We ran PBEsol on Ba₂Ga₄Te₅Se₃ (Pm) and found that its polycrystalline P-wave velocity is 2.887 km/s, its vt (polycrystal) is 1.626 km/s and its Debye temperature (elastic) is 170.0 K.
When the point defect Lu_Zr (site 2 of 2) in HfZr₂SiC₄ (P3m1) (12.5% Lu-doped) is calculated with r2SCAN, the calculated largest energy gap near the Fermi level is 1.051 eV and the calculated energy gap between occupied and unoccupied states is 0.000 eV.
We ran r2SCAN on LaCoP (P6₃/mmc) and found that its 11 component of the elastic stiffness tensor in Voigt notation is 179 GPa, its 12 component of the elastic stiffness tensor in Voigt notation is 96.3 GPa, its 13 component of the elastic stiffness tensor in Voigt notation is 67.5 GPa, its 33 component of the elastic stiffness tensor in Voigt notation is 158 GPa and its 44 component of the elastic stiffness tensor in Voigt notation is 47.8 GPa.
When TiCoPtGa (F4̄3m) is calculated with HSE06, the calculated spin-resolved band gap (one channel) is 0.92 eV.
When Li₂GeSSe₂ (Imm2) is calculated with HSE06, the frequency of the lowest Γ-point optical mode (negative values denote imaginary frequencies) is 50.15 1/cm.
When BaSr3Pt5 (R3m) is calculated with the learned potential PET-MAD, at its own relaxed structure and not DFT's, the V0 (MLIP-relaxed structure) is 23.25 A^3/atom, the MLIP formation energy (MLIP-relaxed structures) is -0.689 eV atom⁻¹ and the energy relative to competing phases from a machine-learning potential at its own optimized geometries is 236 meV/atom.
We ran r2SCAN on Tl3V5O14 (P31m) and found that its energy offset between the first and second valence bands is 0.00 eV.
We ran r2SCAN on La₅Al₂ (Ibam) and found that its optical absorption per unit volume of a small spherical particle in water between 400 and 700 nm is 15 μm²/μm³ and its optical absorption per unit volume of a small spherical particle in water between 700 and 1350 nm is 4.3 μm²/μm³.
When MgCu₄Ge₂ (R3̄m) is calculated with r2SCAN, the B0 is 91 GPa.
When LaYO₃ (lanthanum yttrium oxide) (C2) is calculated with r2SCAN, the refractive index n for polarisation along θ = 38° from z, φ = 180° from x is 1.974, the n (E ∥ b) is 1.975 and the refractive index n for polarisation along θ = 52° from z, φ = 0° from x is 1.979.
We ran MACE-MPA-0 (machine-learned potential) on SrAg₃Ga(1 0 0) (I4mm) (film thickness 9.4 Å) and found that its surface formation energy is 0.63 J m-2.
When the (100) surface of ScVP (P4/nmm) (ending in ScVP over ScVP) is calculated with r2SCAN, the surface formation energy is 2.12 J m-2.
We ran HSE06 on BaCo₂Sn₄O₁₁ (C2/c) and found that its magnitude of the largest Co magnetic moment within atomic spheres is 2.62 Bohr magnetons.
We ran r2SCAN+U on Mn₁₅O₂₀Br₆ (Fm3̄m) and found that its ratio of bulk to shear moduli (K/G) is 2.14, its P-wave velocity VP is 6.59 km/s, its speed of sound (transverse waves) is 3.54 km/s, its mean sound speed is 3.95 km/s, its θD is 493 K and its κL,min is 1.3 W m⁻¹ K⁻¹.
When Cr3FeCo4 (I4/mmm) is calculated with PBEsol+SOC (remark: doubtful), the net magnetic moment μ is 0.21 μ_B/atom.
When SrHOF (P6₃mc) (under +4.5% shear between [11̄00] and [112̄0]) is calculated with HSE06+BSE, the Eb^exc of the direct-exciton ground state is 1.220 eV, the photon energy of the first optically allowed exciton resonance is 5.374 eV and the refractive index n at 589 nm with electron-hole interaction is 1.655.
When Sr2NiMoO6 (I4/m) is calculated with PBEsol+U, the optical dielectric constant is 5.38, the ε0 − ε∞ is 17.2, the n is 2.32, the optical birefringence is 0.002, the below-gap reflectance is 0.158 and the electronic polarizability αe is 17.1 Å³ per formula unit.
We ran r2SCAN+rVV10 on CsInI4 (P21/c) and found that its VBM-referenced center of mass of the occupied I 5p partial DOS is -1.37 eV.
When La₂PdSb₂(101̄0) (P6₃mc) (Sb (out of La₂Sb) termination above 2 La (out of La₂Sb) and Pd₂Sb₂) is calculated with r2SCAN+rVV10, the perpendicular relaxation of the outermost antimony atoms away from the slab's central plane is -0.08 Å.
When 1T-titanium ditelluride is calculated with r2SCAN+rVV10 (remark: doubtful: it includes the strain energy of another functional's geometry), the heat of formation is -0.83 eV atom⁻¹. In experiments on TiTe2 (P-3m1), the formation enthalpy is -50.9 kcal/mol.
When Zr4GeC2 (Cmcm) is calculated with r2SCAN, the unscreened plasma frequency is 3.22 eV, the √⟨v_F²⟩ is 3.85 ×10⁵ m/s, the ρλ is 19.2 ×10⁻¹⁶ Ω m², the ωp,min is 2.77 eV, the largest intraband plasma frequency is 3.78 eV and the ρ × λ (best axis) is 14.1 ×10⁻¹⁶ Ω m².
When o-triiron boride is calculated with r2SCAN, the max. atomic moment is 2.67 Bohr magnetons, the net magnetization is 2.10 T, the abs((N_↑ − N_↓)/(N_↑ + N_↓)) at EF is 22 % and the ferromagnetic stabilization energy relative to the lowest competing magnetic order is 220 meV per magnetic atom. Experiment gives Fe3B (phase not stated) a saturation magnetisation of 1.6 T (298 K).
We ran r2SCAN on Y₂IrSi₂ (P4/mbm) and found that its crystal density is 7.49 g/cc.
We ran r2SCAN on Zr4CuGe (I422) and found that its relative spread of the superconducting gap over the Fermi surface (r2SCAN, with any SOC correction) is 27 %, its defect-free London length λL calculated with r2SCAN, including the spin-orbit correction if any is 89 nm, its intrinsic coherence length ξ0 (r²SCAN, SOC-corrected where applicable) is 24 nm, its electron–phonon coupling constant times mean square phonon energy (r2SCAN, including any spin–orbit correction) is 221 meV² and its Allen-Dynes logarithmic average frequency ωln (r2SCAN, any SOC correction included) is 14.3 meV.